DFT results

Formula & Symmetry & Functional & Remark & LO phonon at Γ [cm⁻¹] \\
\hline
HoPO$_4$ & I4$_1$/amd & RPBE & the highest of several in any direction & 1119 \\